We ran r2SCAN+U on Li2NiO3 (C2/m) and found that its electron Fröhlich coupling constant is 1.75, its polaron binding energy E_pol (electron) is 116 meV, its polaronic electron mass is 2.4 m_0, its hole Fröhlich coupling constant is 2.04, its E_b (hole polaron) is 136 meV and its m_pol (holes) is 3.5 m_0.

When SnB5O7F3 (Cmc21) is calculated with DFT-r2SCAN, the electron Fröhlich coupling constant is 13.3, the hole Fröhlich coupling constant is 9.56 and the effective longitudinal optical phonon frequency is 41 meV.

When SrSnOTe (Pnma) is calculated with r2SCAN+rVV10 and r2SCAN, the electron Fröhlich coupling constant is 1.89, the polaron binding energy E_pol (electron) is 45 meV, the hole Fröhlich coupling constant is 1.85, the E_b (hole polaron) is 43 meV and the effective longitudinal optical phonon frequency is 23 meV.

We ran DFT-r2SCAN on Ba(OCN)I (Pnma) and found that its electron Fröhlich coupling constant is 4.07, its polaron binding energy E_pol (electron) is 94 meV, its polaronic electron mass is 2.3 m_0, its hole Fröhlich coupling constant is 8.03 and its effective longitudinal optical phonon frequency is 22 meV.

When CaZnF4 (I41/a) is calculated with DFT-r2SCAN, the electron Fröhlich coupling constant is 5.19, the polaron binding energy E_pol (electron) is 228 meV, the polaronic electron mass is 2.5 m_0 and the effective longitudinal optical phonon frequency is 41 meV.

When AgIO4 (I41/a) is calculated with DFT-r2SCAN, the electron Fröhlich coupling constant is 1.41, the polaron binding energy E_pol (electron) is 40 meV, the polaronic electron mass is 0.47 m_0, the hole Fröhlich coupling constant is 3.93, the E_b (hole polaron) is 118 meV and the m_pol (holes) is 8.9 m_0.

We ran DFT-r2SCAN on Na2TiF6 (P321) and found that its electron Fröhlich coupling constant is 26.5 and its effective longitudinal optical phonon frequency is 49 meV.

When AgIn5Se4S4 (P-42m) is calculated with r2SCAN+rVV10 and r2SCAN, the electron Fröhlich coupling constant is 0.568, the polaron binding energy E_pol (electron) is 14 meV, the polaronic electron mass is 0.17 m_0, the hole Fröhlich coupling constant is 1.93, the E_b (hole polaron) is 47 meV and the m_pol (holes) is 2.2 m_0.

We ran DFT-r2SCAN on Ag5(PO4)Te (P4/nmm) and found that its electron Fröhlich coupling constant is 1.05, its polaron binding energy E_pol (electron) is 26 meV, its polaronic electron mass is 0.34 m_0, its hole Fröhlich coupling constant is 1.67, its E_b (hole polaron) is 41 meV and its m_pol (holes) is 0.77 m_0.

When LiCaP3O9 (P-1) is calculated with DFT-r2SCAN, the electron Fröhlich coupling constant is 2.58, the polaron binding energy E_pol (electron) is 190 meV, the polaronic electron mass is 0.92 m_0, the hole Fröhlich coupling constant is 9.95 and the effective longitudinal optical phonon frequency is 71 meV.

When hexagonal InGaO3 (P63/mmc) is calculated with DFT-r2SCAN, the electron Fröhlich coupling constant is 1.05, the polaron binding energy E_pol (electron) is 75 meV, the polaronic electron mass is 0.27 m_0, the hole Fröhlich coupling constant is 3.40, the E_b (hole polaron) is 254 meV and the effective longitudinal optical phonon frequency is 70 meV.

When TlSCN (Pbcm) is calculated with DFT-r2SCAN, the electron Fröhlich coupling constant is 3.42, the polaron binding energy E_pol (electron) is 63 meV, the polaronic electron mass is 0.98 m_0, the hole Fröhlich coupling constant is 4.33, the E_b (hole polaron) is 81 meV and the m_pol (holes) is 2.0 m_0.